crystal	symmetry	case	method	result
SrCa5Se6	C2/m	-	r²SCAN+rVV10	specific isochoric heat capacity cv at T = 298 K 0.375 J g⁻¹ K⁻¹
K2U2O7	P21/c	free carriers (electrons)	HSE06 + SOC	peak relaxation-time-normalized power factor at 300 K 8.3 ×10¹⁰ W/(m K² s); peak relaxation-time-normalized power factor at 600 K 19 ×10¹⁰ W/(m K² s); peak relaxation-time-normalized power factor at 900 K 24 ×10¹⁰ W/(m K² s)